Calculated properties

With r2SCAN meta-GGA, we obtain for P in dilute solid solution in D03 WTa3 [No. 225] (remark: it replaces Ta) a dissolution energy at saturation of 2.05 eV and a volume change of the host lattice of -5.2 Å³ per solute atom.